{"formula": "Ba3In4Al2", "sg": "C2/m", "xc": "r2SCAN", "shear modulus of elasticity [GPa]": 23.7, "tensile modulus [GPa]": 58.2, "Poisson's ratio": 0.22, "calculated density [g/cm^3]": 4.93, "K [GPa]": 34.2, "A_U": 0.18}
{"formula": "Th2C2Bi", "sg": "C2/c", "xc": "r2SCAN", "shear modulus of elasticity [GPa]": 39, "tensile modulus [GPa]": 102}
{"formula": "CaMgPt", "sg": "P6̄2m", "xc": "r2SCAN", "shear modulus of elasticity [GPa]": 32.7, "tensile modulus [GPa]": 84.5, "Poisson's ratio": 0.29, "calculated density [g/cm^3]": 6.66, "K [GPa]": 68.2, "A_U": 0.23}
{"formula": "MgHf2In3", "sg": "Cmmm", "xc": "r2SCAN", "shear modulus of elasticity [GPa]": 54.5, "tensile modulus [GPa]": 136, "Poisson's ratio": 0.25, "calculated density [g/cm^3]": 9.42, "K [GPa]": 89.8, "A_U": 0.31}
{"formula": "NbSeS", "sg": "R3m", "xc": "r²SCAN+rVV10", "shear modulus of elasticity [GPa]": 30.4, "tensile modulus [GPa]": 75.5, "Poisson's ratio": 0.24, "calculated density [g/cm^3]": 5.38, "K [GPa]": 37.3, "A_U": 4.2}
{"formula": "Cu3(AsO4)2", "sg": "P-1", "measured": "Cu3(AsO4)2 (lammerite, P21/c): density 5.18 g/cm³", "xc": "r2SCAN", "shear modulus of elasticity [GPa]": 38.8, "tensile modulus [GPa]": 97.7, "Poisson's ratio": 0.26, "calculated density [g/cm^3]": 5.04, "K [GPa]": 49.0, "A_U": 3.4}
{"formula": "GaV₂O₅", "sg": "P1̄", "xc": "r²SCAN+U", "shear modulus of elasticity [GPa]": 91.0, "tensile modulus [GPa]": 239, "Poisson's ratio": 0.31, "calculated density [g/cm^3]": 5.09, "K [GPa]": 209, "A_U": 0.47}
{"formula": "Ho₄NiGa₁₂", "sg": "Im3̄m", "xc": "r2SCAN", "shear modulus of elasticity [GPa]": 60.7, "tensile modulus [GPa]": 148, "Poisson's ratio": 0.22, "calculated density [g/cm^3]": 8.48, "K [GPa]": 88.0, "A_U": 0.00}
{"formula": "KNaMnO2", "sg": "Cccm", "xc": "r²SCAN+U", "shear modulus of elasticity [GPa]": 29, "tensile modulus [GPa]": 74}
{"formula": "Na₆Sn₂S₇", "sg": "C2/c", "xc": "r2SCAN", "shear modulus of elasticity [GPa]": 9.9, "tensile modulus [GPa]": 26.3, "Poisson's ratio": 0.32, "calculated density [g/cm^3]": 2.69, "K [GPa]": 24.4, "A_U": 1.7}
{"formula": "TiV5Ir2", "sg": "P-4m2", "xc": "r2SCAN", "shear modulus of elasticity [GPa]": 121, "tensile modulus [GPa]": 311, "Poisson's ratio": 0.29, "calculated density [g/cm^3]": 10.4, "K [GPa]": 242, "A_U": 0.23}
{"formula": "Cd₂TiSn₂O₈", "sg": "C2/m", "xc": "r2SCAN", "shear modulus of elasticity [GPa]": 33, "tensile modulus [GPa]": 90}